Pd2In3 with Zn on 2 of 12 In sites by r²SCAN → relative formation volume ΔV_f/V_elements -6.52 %, energy of formation ΔE_f -0.543 eV/atom, E(compound) − E(competing phases) 0.0072 eV/atom
PdSn with Ga substituted for 2 of the 12 Sn atoms by r²SCAN → relative formation volume ΔV_f/V_elements -8.30 %, energy of formation ΔE_f -0.576 eV/atom, E(compound) − E(competing phases) 0.013 eV/atom
PdAl2-based alloy with site fractions of 3/7 Ag on the Pd sublattice and 1/14 Bi on the Al sublattice by r²SCAN → relative formation volume ΔV_f/V_elements 8.76 %, energy of formation ΔE_f -0.324 eV/atom, E(compound) − E(competing phases) 0.069 eV/atom
AuSn-based alloy with site fractions of 3/10 Co on the Au sublattice and 5/10 Pb on the Sn sublattice by r²SCAN (remark: it fails the test of stability) → relative formation volume ΔV_f/V_elements -0.247 %, energy of formation ΔE_f -0.0214 eV/atom, E(compound) − E(competing phases) 0.099 eV/atom
AuSn with Fe on 3 of 10 Au sites by r²SCAN (remark: it fails the test of stability) → relative formation volume ΔV_f/V_elements -0.227 %, energy of formation ΔE_f -0.0890 eV/atom, E(compound) − E(competing phases) 0.065 eV/atom
Cu9Al4 with Ga substituted for 2 of the 16 Al atoms by r²SCAN → relative formation volume ΔV_f/V_elements -4.60 %, energy of formation ΔE_f -0.216 eV/atom, E(compound) − E(competing phases) 0.00011 eV/atom
Cu2Sb with Ga substituted for 3 of the 8 Sb atoms by r²SCAN (remark: it fails the test of stability) → relative formation volume ΔV_f/V_elements -9.21 %, energy of formation ΔE_f 0.0323 eV/atom, E(compound) − E(competing phases) 0.0915 eV/atom
Co3Sn2 with Ga on 4 of 8 Sn sites by r²SCAN → relative formation volume ΔV_f/V_elements -9.76 %, energy of formation ΔE_f 0.000423 eV/atom, E(compound) − E(competing phases) 0.079 eV/atom
crystalline Pt7Zn12 by r²SCAN → relative formation volume ΔV_f/V_elements -0.80 %, energy of formation ΔE_f -992.9 kJ/mol, E(compound) − E(competing phases) -138.7 kJ/mol, elastic modulus 156.900 GPa, bulk elastic modulus 160.1 GPa, elastic shear modulus 58.7 GPa
crystalline Au4Al by r²SCAN → relative formation volume ΔV_f/V_elements -1.32 %, energy of formation ΔE_f -102.5 kJ/mol, E(compound) − E(competing phases) -6.0 kJ/mol, elastic modulus 61.2 GPa, bulk elastic modulus 142 GPa, elastic shear modulus 21 GPa
Cu6Sn5 with Zn substituted for 2 of the 12 Cu atoms by r²SCAN → relative formation volume ΔV_f/V_elements -4.74 %, energy of formation ΔE_f -0.0251 eV/atom, E(compound) − E(competing phases) 0.0345 eV/atom
Cu6Sn5-based alloy with site fractions of 4/12 Co on the Cu sublattice and 5/10 Al on the Sn sublattice by r²SCAN (remark: it fails the test of stability) → relative formation volume ΔV_f/V_elements -3.21 %, energy of formation ΔE_f -0.0779 eV/atom, E(compound) − E(competing phases) 0.18 eV/atom
Au3In2 with Pd substituted for 6 of the 12 Au atoms by r²SCAN → relative formation volume ΔV_f/V_elements -2.01 %, energy of formation ΔE_f -0.385 eV/atom, E(compound) − E(competing phases) 0.018 eV/atom
Ni2In3 with Cu on 1 of 8 Ni sites and Sb on 4 of 12 In sites by r²SCAN (remark: it fails the test of stability) → relative formation volume ΔV_f/V_elements -12.2 %, energy of formation ΔE_f -0.0688 eV/atom, E(compound) − E(competing phases) 0.16 eV/atom
Ni3Sn2-based alloy with site fractions of 1/12 Zn on the Ni sublattice and 2/8 In on the Sn sublattice by r²SCAN → relative formation volume ΔV_f/V_elements -13.1 %, energy of formation ΔE_f -0.236 eV/atom, E(compound) − E(competing phases) 0.022 eV/atom
Au5Sn-based alloy with site fractions of 10/20 Cu on the Au sublattice and 2/4 In on the Sn sublattice by r²SCAN → relative formation volume ΔV_f/V_elements -4.96 %, energy of formation ΔE_f -0.0488 eV/atom, E(compound) − E(competing phases) 0.058 eV/atom